FeCo (Cmme, no. 67) | PET-OMat-S (machine-learned potential) | volume of the conventional unit cell: 90.96 Å³ | number of formula units Z: 4
NiRuSc2 (P4/mmm, no. 123) | r2SCAN+rVV10 | volume of the conventional unit cell: 63.17 Å³ | number of formula units Z: 1 | volume per atom: 15.79 Å³
BaSb2O4 (P-1) | r2SCAN+rVV10 | volume of the conventional unit cell: 491.7 Å³ | number of formula units Z: 4
AlPdAg5 (P1, no. 1) | GGA-PBEsol | volume of the conventional unit cell: 112.1 Å³ | number of formula units Z: 1 | volume per atom: 16.02 Å³
In2AlPBi2 (I-4m2, no. 119) | SevenNet-l3i5 (machine-learned potential) | volume of the conventional unit cell (Z = 2): 401.2 Å³ | volume per atom: 33.44 Å³
CrLiCO4 (Pnma, no. 62) | PBE+U | volume of the conventional unit cell (Z = 4): 271.9 Å³
Al4C2SeS (I-4, no. 82) | r2SCANh | volume of the conventional unit cell: 251.8 Å³ | number of formula units Z: 2
Ga2PdZnTe5 (P2_1/m, no. 11) | r2SCAN+rVV10 | volume of the conventional unit cell: 1026 Å³ | number of atoms in the cell: 36
AuBa2O2Br (R-3m, no. 166) | r2SCAN+D3(BJ)-ATM | volume of the conventional unit cell (hexagonal axes): 482.2 Å³ | number of atoms in the cell: 18 | volume per atom: 26.79 Å³
Fe21Mo2C6 (Fm-3m, no. 225) | r²SCAN | volume of the conventional unit cell: 1160 Å³ | number of formula units Z: 4
HfTe5 (Pmmn, no. 59) | vdW-DF3-opt2 | volume of the conventional unit cell (Z = 2): 413.5 Å³
ScYSi2 (Amm2, no. 38) | HSE | volume of the conventional unit cell: 158.5 Å³ | number of formula units Z: 2